[PBE] tetragonal La₄Fe₃Sb₈ (space group P-4m2): unit cell volume = 399.9 Å³, number of atoms in the cell = 15
[MACE-MPA-0 (machine-learned potential)] cubic Sn₄C₃Ge (space group P-43m): cell volume V (8 atoms) = 153.5 Å³
[PBEsol] monoclinic HfO₂ (space group P2₁/c): unit cell volume (Z = 4) = 135.4 Å³, volume per atom = 11.28 Å³
[HSE06] tetragonal RuCuZn (space group P4/nmm): volume of the conventional unit cell (6 atoms) = 78.63 Å³
[r2SCAN] monoclinic Sn₂TaNbO₇ (space group Cm): conventional cell volume (22 atoms) = 311.0 Å³
[EAM (force field)] hexagonal Fe₂Co (space group P-6m2): conventional cell volume (6 atoms) = 68.71 Å³, volume per atom = 11.45 Å³
[r2SCAN+rVV10] Hf3Ti2Se9Te (space group P3m1): cell volume = 368.8 Å³, number of formula units Z = 1
[B3LYP] hexagonal Sc₅Ga₃ (space group P6₃/mcm): volume of the conventional unit cell (Z = 2) = 348.8 Å³, volume per atom = 21.80 Å³
[PBEsol] tetragonal Co₂Cu (space group I4/mmm): volume of the unit cell (6 atoms) = 77.04 Å³, volume per atom = 12.84 Å³
[r2SCAN] monoclinic Ca₂Fe₂RuO₈ (space group C2): cell volume V (26 atoms) = 318.0 Å³
[r2SCAN+U] monoclinic Cs₂Mg₃MoF₁₂ (space group C2/m): unit cell volume (36 atoms) = 570.6 Å³
[r2SCAN] cubic PdSe₂: conventional cell volume = 242.5 Å³, number of atoms in the cell = 12, volume per atom = 20.21 Å³
[HSE06] tetragonal BaWS₄ (space group I4₁/a): unit cell volume = 696.1 Å³, number of formula units Z = 4
[MACE-MPA-0 (machine-learned potential)] NaO2Cl (space group C2/c): unit-cell volume = 254.8 Å³, number of formula units Z = 4
[LDA] tetragonal RhCu₂ (space group I4/mmm): unit-cell volume = 71.12 Å³, number of atoms in the cell = 6
[revPBE] orthorhombic Cs₂Hg₃S₄ (space group Ibam): volume of the conventional unit cell (36 atoms) = 1222 Å³
[MACE-MPA-0 (machine-learned potential)] monoclinic HgZn₂Te₃ (space group Cc): volume of the conventional unit cell = 769.1 Å³, number of atoms in the cell = 24
[MACE-MPA-0 (machine-learned potential)] trigonal Pd₂ScTe₃ (space group P-3m1): volume of the unit cell = 298.4 Å³, number of atoms in the cell = 12
[r2SCAN] monoclinic Cu₂HgGeSe₃Te (space group Cm): cell volume (16 atoms) = 392.9 Å³
[SCAN] B2 WMo: unit cell volume (2 atoms) = 31.14 Å³, volume per atom = 15.57 Å³
[r2SCAN] cubic Pd₄ZnAl₃ (space group Im-3m): cell volume (16 atoms) = 226.1 Å³
[r2SCAN+rVV10] triclinic CuRuO₅ (space group P-1): cell volume (70 atoms) = 770.0 Å³, volume per atom = 11.00 Å³
[PET-MAD-S 1.6 (machine-learned potential)] hexagonal ScAuGa (space group P-6m2): conventional cell volume = 111.4 Å³, number of formula units Z = 2
[r2SCAN+rVV10] tetragonal SiSeF₈ (space group P-42₁m): volume of the unit cell (20 atoms) = 321.8 Å³, volume per atom = 16.09 Å³